When La2Sn (I4/mmm) is calculated with r2SCAN, the energy above the convex hull is 47 meV/atom, the atomisation energy per atom is 4.40 eV atom⁻¹, the D(E_F) is 0.45 per eV per atom, the bare linear specific-heat coefficient γ_b is 3.21 mJ/(mol K²), the calculated density is 6.86 g/cm3 and the formation enthalpy with spin-orbit coupling is -0.693 eV atom⁻¹.